Within DFT-r2SCAN, Zn2Cu9La3 (Immm, no. 71) is found to have a hyperbolic window width of 0.00 eV and an average interband ε₂ between 800 and 2500 nm of 47.
Re2LiCsO8 (P-3m1, no. 164) was studied in DFT-r2SCAN, where its ab-plane hole mass equals 3.8 m0.
NiLaP2 (I-4m2, no. 119) was studied in DFT-r2SCAN, where its bulk elastic modulus equals 113 GPa.
Within r2SCAN with HSE06 band edges, a nitrogen vacancy (V_N) in TiSrN2 (P4/nmm, no. 129) (site 2a: 0.75 0.25 0) is found to have an emission FWHM at 300 K for hole capture in charge state +1 of 0.39 eV.
Cd2KAtO6 (R3, no. 146) was studied in DFT-r2SCAN, where its ab-plane hole mass equals 19 m0 and its m_h* along c equals 10 m0.
Within DFT-r2SCAN, Cu2PdSr (Pmmn, no. 59) is found to have a L* of 76, a color coordinate a* of 3, a CIELAB b* of 2 and a CIELAB chroma C* of 3.
Within DFT-r2SCAN, MgRuGe2O6 (C2/m) is found to have an atomic volume of 10.9 Å3/atom.
NpRhAgO6 (P-31c, no. 163) was studied in DFT-r2SCAN, where its nearest-neighbour Rh–O distance equals 1.99 Å, its nearest-neighbour Np–O distance equals 2.06 Å and its nearest-neighbour Ag–O distance equals 2.27 Å.
Within DFT-r2SCAN, La7Ni3 (P63mc) is found to have an electrical resistivity along the a axis at 300 K of 460 uOhm cm and a ρ (I ∥ c) at 300 K of 280 uOhm cm.
Within DFT-r2SCAN, orthorhombic calcium zirconium trioxide (Pnma, no. 62) is found to have an average atomic basin volume of calcium from Bader analysis of 11.8 Å³, an average atomic basin volume of zirconium from Bader analysis of 9.9 Å³ and an average atomic basin volume of oxygen from Bader analysis of 14.2 Å³.
Within HSE06 + spin-orbit coupling, skutterudite Os4ThAs12 is found to have a ratio of electrical conductivity to relaxation time at 600 K without doping of 0.016 ×10¹⁸ per Ω m s and a ratio of electrical conductivity to relaxation time at 900 K without doping of 0.24 ×10¹⁸ per Ω m s.
Within DFT-r2SCAN, NiCoMo2 (Pmm2, no. 25) (remark: metallic, and in good metals electrons carry most of the heat) is found to have a Pugh's ratio B/G of 2.71, a longitudinal speed of sound of 5.97 km/s, a S-wave velocity V_S of 2.97 km/s, an average elastic wave velocity v_m of 3.33 km/s, a Θ_D of 423 K and a glass limit of κ_lat of 1.2 W/m-K.